First-principles data

Task: estimate the r2SCAN+rVV10 result for Fm-3m Ag(100)/P2_1/c ZrO2(110).
Answer: minimum distance across the interface d_min 2.39 Å and dipole-induced potential shift at the interface 0.728 eV

Task: estimate the r2SCAN result for AgZn6Al3 (space group P-3m1).
Answer: position of the reflectivity dip 530 nm and dip reflectance 82 %

Task: estimate the r2SCAN result for TiV6Al2 (space group C2/m).
Answer: main component V_zz of the EFG tensor at Ti 4.03 ×10²¹ V/m², asymmetry parameter of the electric field gradient at Ti 0.56, magnitude of the Ti quadrupole coupling constant 24.1 MHz, highest zero-field quadrupole resonance frequency of the Ti nuclei 4.99 MHz, main component V_zz of the EFG tensor at Al 0.99 ×10²¹ V/m² and asymmetry parameter of the electric field gradient at Al 0.41

Q: What does r2SCAN give for EuAcAl3O7 (space group P2_1)?
A: The magnitude of the spin contribution to the europium magnetic moment in the presence of SOC is 6.71 μB and the net spin moment with SOC is 6.96 μB per formula unit.

Task: estimate the HSE06 result for SrCu2O2 (space group I4_1/amd).
Answer: calculated bandgap 3.1 eV
Experimentally, it has an optical gap of 3.3 eV (tetragonal, direct, approximate).

Task: estimate the PBEsol result for Ca3Ni3Si2 (space group Pnma).
Answer: high-energy cut-off of the phonon spectrum 52 meV

Task: estimate the PBEsol with the coupling to phonons result for Th2NiC2 (space group I4/mmm).
Answer: linear specific heat coefficient 4.73 mJ/(mol K²)

Task: estimate the r2SCAN+rVV10 result for NiH6I2 (space group C2/m).
Answer: hole effective mass at 2° from the normal to the bc plane 3.0 m_0, hole eff. mass (2° from c) 4.0 m_0 and hole effective mass along the b axis 38 m_0